selenium dioxide (100) (P4_2/mbc) with a tungsten carbide (11-20) (P-6m2) overlayer
functional: r2SCAN+rVV10
remark: this method failed a lab check: work of separation
W_sep: 1.53 J m-2

GaIn3Y4O12 (P-1, no. 2)
functional: r²SCAN
unit-cell edge length a: 5.418 Å
lattice constant b: 5.753 Å
lattice parameter c: 8.024 Å
ρ: 6.386 g/cm^3
mean distance to the closest neighbouring atom: 2.113 Å

Ag2GeF6 (P21/c)
functional: r²SCAN
electric field gradient (EFG) Vzz at silver nuclei: -2.68 ×10²¹ V/m²
EFG asymmetry (Ag): 0.74
electric field gradient (EFG) Vzz at germanium nuclei: -0.41 ×10²¹ V/m²
EFG asymmetry (Ge): 0.85
abs(CQ) for Ge: 1.95 MHz
highest pure quadrupole resonance frequency of germanium: 0.305 MHz

calcium carbide (Immm, no. 71)
functional: r²SCAN
wavenumber of the most intense infrared band: 275 cm⁻¹
intensity of the strongest infrared line: 375 km/mol
summed IR intensity ΣI_IR: 1051 km/mol
maximum polar-mode LO frequency ωLO: 433 cm⁻¹

Pt4Fe3Nb2 (C2/m, no. 12)
functional: r²SCAN
magnetization: 0.72 T
spin polarisation at the Fermi level: -34 %

CsAg2AtCl2 (P21/m)
functional: r2SCAN+rVV10
heat of formation: -1.06 eV/atom

Na5Fe2C2O14P2 (Pm, no. 6)
functional: r2SCAN+U shifted to the HSE06 gap
n (λ = 589 nm, E at 7° to b): 1.63
refractive index at 589 nm nearly normal to the bc plane: 1.67
principal refractive index at 589 nm (axis inclined 3° to c): 1.75

La4CoCu2 (C2/m)
functional: r²SCAN
bulk modulus: 35.6 GPa